Simulation summary

Crystal & Space group & Theory & Plasma frequency [eV] & Square root of the mean-square Fermi velocity [×10⁵ m/s] & ρλ [×10⁻¹⁶ Ω m²] & Smallest principal plasma frequency [eV] & Drude plasma energy (maximum over directions) [eV] & ρλ along the most favorable axis [×10⁻¹⁶ Ω m²] \\
\hline
Co4AgGa5 & P4/mmm & r2SCAN meta-GGA & 4.38 & 5.79 & 15.1 & 2.85 & 4.98 & 11.6 \\